First-principles data

InTaF6 (space group R-3m) / r2SCAN (remark: has imaginary modes; without LO-TO splitting) / maximum zone-center phonon frequency (no LO-TO splitting): 684 cm⁻¹